Simulation summary

When Ir(001)/ScN(001) is calculated with r²SCAN+rVV10 (remark: this method failed its lab check), the ideal work of separation is 2.30 J m⁻², the work of adhesion (limited to the metal's work of cohesion) is 2.30 J m⁻² and the contact angle (CA) is 111 degrees.
We ran r²SCAN+U on orthorhombic Ba$_{2}$Cl$_{2}$CoO$_{6}$Se$_{2}$ in #58 and found that its magnetic ordering temperature in the mean-field approximation is 11 K, its Θ$_{CW}$ is -11 K, its spin wave (SW) bandwidth W$_{SW}$ is 1.9 meV and its maximum spin wave speed c$_{max}$ is 1.6 km s⁻¹.
When Rh5AuZn6 in Immm is calculated with r2SCAN meta-GGA, the volume-normalised absorption cross-section of a small spherical particle in water over 400–700 nm is 19 μm²/μm³ and the volume-normalised absorption cross-section of a small spherical particle in water over 700–1350 nm is 6.9 μm²/μm³.
When monoclinic Ca$_{2}$Ir$_{2}$La$_{3}$ in #12 is calculated with r2SCAN meta-GGA, the imaginary dielectric function ε$_{2}$ (interband only) at 3 eV is 11 and the imaginary dielectric function ε$_{2}$ (interband only) at 5 eV is 6.5.
When Ni4AlSi3 in R3 is calculated with r2SCAN meta-GGA, the optical dielectric constant (real part, 633 nm) is 5.4 and the absorptive part ε$_{2}$ of the complex permittivity for 633 nm light is 26.
When the (107) face of tetragonal Mo$_{4}$Nb$_{2}$W$_{3}$ in #139 is calculated with r2SCAN meta-GGA, the WF is 4.44 eV.
We ran HSE06 with spin–orbit coupling on holes in CaIn2F8 in C2/m (remark: The holes are so heavy that they may hop rather than move in bands, which the calculation assumes) and found that its thermopower at 600 K for a doping level of 1e+18 cm⁻³ is 883 μV K⁻¹, its thermopower at 600 K for a doping level of 1e+19 cm⁻³ is 684 μV K⁻¹, its thermopower at 600 K for a doping level of 1e+20 cm⁻³ is 486 μV K⁻¹ and its thermopower at 600 K for a doping level of 1e+21 cm⁻³ is 288 μV K⁻¹.
We ran HSE06 hybrid DFT on orthorhombic AgCrO$_{4}$ in #63 and found that its largest unsigned sphere-projected magnetic moment among silver sites is 0.47 μ_B.